Calculated properties

Calculations on NaAl(AsO4)F (C2/c) (evaluated at temperature T = 600 K) with r2SCAN yield a third-order force as a percentage of the second-order force for classical thermal displacements of 21, a four-phonon scattering as a percentage of all scattering of heat-carrying phonons of 20 and a coherence contribution to lattice thermal conductivity in percent of 27.
Calculations on Zn2OS (I-42d) (at 300 K) with r2SCAN yield a third-order force as a percentage of the second-order force for classical thermal displacements of 21, a four-phonon scattering as a percentage of all scattering of heat-carrying phonons of 12 and a coherence contribution to lattice thermal conductivity in percent of 1.
With r2SCAN, we obtain for the gold oxide AuO (C2/c) (evaluated at temperature T = 600 K) a third-order force as a percentage of the second-order force for classical thermal displacements of 21, a four-phonon scattering as a percentage of all scattering of heat-carrying phonons of 15 and a coherence contribution to lattice thermal conductivity in percent of 3.
Calculations on AgCrP2Se6 (C2) (evaluated at temperature T = 300 K) with r2SCAN+rVV10 yield a third-order force as a percentage of the second-order force for classical thermal displacements of 18, a four-phonon scattering as a percentage of all scattering of heat-carrying phonons of 24 and a coherence contribution to lattice thermal conductivity in percent of 16.
With r2SCAN+U, we obtain for the magnesium vanadium fluoride MgVF4 (Cmmm) (evaluated at temperature T = 300 K) a third-order force as a percentage of the second-order force for classical thermal displacements of 20, a four-phonon scattering as a percentage of all scattering of heat-carrying phonons of 11 and a coherence contribution to lattice thermal conductivity in percent of 2.
Calculations on calcite-type ScBO3 (evaluated at temperature T = 300 K) with r2SCAN yield a third-order force as a percentage of the second-order force for classical thermal displacements of 14, a four-phonon scattering as a percentage of all scattering of heat-carrying phonons of 5 and a coherence contribution to lattice thermal conductivity in percent of 2.
With r2SCAN+rVV10, we obtain for Ba3Si2P4 (C2/c) (evaluated at temperature T = 300 K) a third-order force as a percentage of the second-order force for classical thermal displacements of 20, a four-phonon scattering as a percentage of all scattering of heat-carrying phonons of 14 and a coherence contribution to lattice thermal conductivity in percent of 10.
Calculations on BeCN2 (I-4m2) (at 600 K) with r2SCAN yield a third-order force as a percentage of the second-order force for classical thermal displacements of 19, a four-phonon scattering as a percentage of all scattering of heat-carrying phonons of 24 and a coherence contribution to lattice thermal conductivity in percent of 2.
Calculations on the barium hafnium oxide Ba2HfO4 (I4/mmm) (evaluated at temperature T = 600 K) with r2SCAN yield a third-order force as a percentage of the second-order force for classical thermal displacements of 22, a four-phonon scattering as a percentage of all scattering of heat-carrying phonons of 23 and a coherence contribution to lattice thermal conductivity in percent of 18.
With r2SCAN+rVV10, we obtain for the cadmium zinc telluride CdZn3Te4 (P-43m) (evaluated at temperature T = 300 K) a third-order force as a percentage of the second-order force for classical thermal displacements of 22, a four-phonon scattering as a percentage of all scattering of heat-carrying phonons of 22 and a coherence contribution to lattice thermal conductivity in percent of 2.
Calculations on the barium strontium calcium selenide Ba2SrCaSe4 (P2/m) (evaluated at temperature T = 300 K) with r2SCAN+rVV10 yield a third-order force as a percentage of the second-order force for classical thermal displacements of 18, a four-phonon scattering as a percentage of all scattering of heat-carrying phonons of 10 and a coherence contribution to lattice thermal conductivity in percent of 3.
With r2SCAN+U, we obtain for BiFeSbO6 (P-3) (evaluated at temperature T = 600 K) a third-order force as a percentage of the second-order force for classical thermal displacements of 21, a four-phonon scattering as a percentage of all scattering of heat-carrying phonons of 10 and a coherence contribution to lattice thermal conductivity in percent of 17.
With r2SCAN, we obtain for KNaEuNbO5 (P4/nmm) (at 300 K) a third-order force as a percentage of the second-order force for classical thermal displacements of 16, a four-phonon scattering as a percentage of all scattering of heat-carrying phonons of 12 and a coherence contribution to lattice thermal conductivity in percent of 12.
Calculations on VSF3 (P2_1/c) (evaluated at temperature T = 300 K) with r2SCAN+U yield a third-order force as a percentage of the second-order force for classical thermal displacements of 19, a four-phonon scattering as a percentage of all scattering of heat-carrying phonons of 16 and a coherence contribution to lattice thermal conductivity in percent of 24.
With r2SCAN+U, we obtain for the gallium aluminum chromium oxide Ga2AlCrO6 (R3) (evaluated at temperature T = 600 K) a third-order force as a percentage of the second-order force for classical thermal displacements of 18, a four-phonon scattering as a percentage of all scattering of heat-carrying phonons of 7 and a coherence contribution to lattice thermal conductivity in percent of 10.
With r2SCAN, we obtain for alpha-Ti (P63/mmc) (at 600 K) a third-order force as a percentage of the second-order force for classical thermal displacements of 21, a four-phonon scattering as a percentage of all scattering of heat-carrying phonons of 10 and a coherence contribution to lattice thermal conductivity in percent of 3.